Computed values

Crystal & Functional & Density-of-states mass of the electrons [mₑ] & Density-of-states mass of the holes [mₑ] \\
\hline
spinel Lu2CdSe4 & r2SCAN+rVV10, without spin-orbit coupling, at 300 K & 0.20 & 1.91 \\